{"compound": "ZrSi3O8", "space_group": "C2/m", "method": "PET-OMat-S (machine-learned potential)", "cell volume V [Å³]": 220.1, "number of formula units Z": 2, "volume per atom [Å³]": 9.170}
{"compound": "monoclinic indium niobate (InNbO4)", "space_group": "P2/c", "method": "hybrid DFT (HSE06)", "cell volume V [Å³]": 144.1, "number of atoms in the cell": 12}
{"compound": "monoclinic Hf5ZrAlGaN2", "space_group": "Cm", "method": "DFT (PBE)", "cell volume V [Å³]": 337.6, "number of formula units Z": 2}
{"compound": "hexagonal HgLi5", "space_group": "P-6m2", "method": "PET-OMAD-S (machine-learned potential)", "cell volume V [Å³]": 121.5, "number of formula units Z": 1}
{"compound": "cubic CaTiO3", "space_group": "Pm-3m", "method": "DFT (PBE)", "cell volume V [Å³]": 58.50, "number of formula units Z": 1, "volume per atom [Å³]": 11.70}
{"compound": "tetragonal MnFeCo2", "space_group": "P4/mmm", "method": "DFT (r2SCAN)", "cell volume V (4 atoms) [Å³]": 45.88}
{"compound": "hexagonal LiRuP", "space_group": "P-62m", "method": "DFT (PBE)", "cell volume V (Z = 3) [Å³]": 114.9}
{"compound": "ScTiSe4", "space_group": "P2/m", "method": "optB86b-vdW", "cell volume V (6 atoms) [Å³]": 136.1}
{"compound": "orthorhombic Mo5W3", "space_group": "Cmmm", "method": "PET-MAD-S 1.6 (machine-learned potential)", "cell volume V [Å³]": 254.1, "number of formula units Z": 2, "volume per atom [Å³]": 15.88}
{"compound": "alpha-yttrium trialuminide", "method": "PBE0", "cell volume V (Z = 2) [Å³]": 156.8}
{"compound": "orthorhombic TiWCo5Pt", "space_group": "Pmm2", "method": "hybrid DFT (HSE06)", "cell volume V (8 atoms) [Å³]": 93.72}
{"compound": "triclinic Ca2BiMnO6", "space_group": "P-1", "method": "hybrid DFT (HSE06)", "cell volume V [Å³]": 246.4, "number of formula units Z": 2}
{"compound": "orthorhombic Al3B3N5P", "space_group": "Amm2", "method": "DFT (r2SCAN)", "cell volume V [Å³]": 263.2, "number of atoms in the cell": 24}
{"compound": "rhombohedral AgInSn", "space_group": "R3m", "method": "MACE-MPA-0 (machine-learned potential)", "cell volume V (hexagonal axes) [Å³]": 215.9, "number of atoms in the cell": 9}
{"compound": "TiTaNb2", "space_group": "F-43m", "method": "PET-OMAD-S (machine-learned potential)", "cell volume V (16 atoms) [Å³]": 275.8}
{"compound": "orthorhombic GaVS4", "space_group": "Cmmm", "method": "SevenNet-l3i5 (machine-learned potential)", "remark": "doubtful: it relaxed to a cell whose proportions differ from the given one's by over 8%", "cell volume V [Å³]": 242.5, "number of atoms in the cell": 12}
{"compound": "monoclinic PtMoTe4", "space_group": "P2/m", "method": "r²SCAN+rVV10", "cell volume V [Å³]": 156.3, "number of formula units Z": 1}
{"compound": "triclinic CaMo3S4", "space_group": "P-1", "method": "DFT (r2SCAN)", "cell volume V (16 atoms) [Å³]": 324.6}
{"compound": "tetragonal calcium tungsten oxide (CaWO4)", "space_group": "I4_1/amd", "method": "DFT (r2SCAN)", "cell volume V [Å³]": 364.1, "number of formula units Z": 4, "volume per atom [Å³]": 15.17}
{"compound": "tetragonal Pb2NbTiO6", "space_group": "P4/mmm", "method": "SevenNet-0 (machine-learned potential)", "cell volume V [Å³]": 132.7, "number of atoms in the cell": 10}
{"compound": "WReB2", "space_group": "I41md", "method": "DFT (r2SCAN)", "cell volume V (Z = 4) [Å³]": 162.7}
{"compound": "TlZnOF3", "space_group": "Pmn21", "method": "r²SCAN+rVV10", "cell volume V [Å³]": 157.9, "number of formula units Z": 2}
{"compound": "La3YRh4", "space_group": "Cm", "method": "MACE-MPA-0 (machine-learned potential)", "cell volume V [Å³]": 374.7, "number of formula units Z": 2}
{"compound": "GaAl3NAs3", "space_group": "P3m1", "method": "PET-OMAD-S (machine-learned potential)", "cell volume V (8 atoms) [Å³]": 155.4}
{"compound": "orthorhombic LaLuCo2Si2", "space_group": "Imma", "method": "DFT (PBEsol)", "cell volume V (24 atoms) [Å³]": 423.7}
{"compound": "orthorhombic ScCo2Zn", "space_group": "Cmcm", "method": "MACE-MPA-0 (machine-learned potential)", "cell volume V [Å³]": 216.0, "number of atoms in the cell": 16, "volume per atom [Å³]": 13.50}
{"compound": "tetragonal Mg5PdZn", "space_group": "P4/mmm", "method": "DFT (r2SCAN)", "cell volume V (7 atoms) [Å³]": 139.5}
{"compound": "cubic Ba3GeO5", "space_group": "P-43m", "method": "r²SCAN+D3(BJ)-ATM", "cell volume V (Z = 1) [Å³]": 171.3}
{"compound": "trigonal SrMg2As2", "space_group": "P-3m1", "method": "DFT (r2SCAN)", "cell volume V [Å³]": 125.2, "number of atoms in the cell": 5}
{"compound": "2H-CuYO2", "space_group": "P63/mmc", "method": "DFT (PBE)", "cell volume V [Å³]": 124.8, "number of atoms in the cell": 8, "volume per atom [Å³]": 15.60}
{"compound": "Cs3Bi3Te2SSe3", "space_group": "Cm", "method": "r²SCAN+rVV10", "cell volume V [Å³]": 846.0, "number of atoms in the cell": 24}
{"compound": "cubic Sc2GeSe4", "space_group": "Fd-3m", "method": "SevenNet-0 (machine-learned potential)", "cell volume V [Å³]": 1488, "number of formula units Z": 8}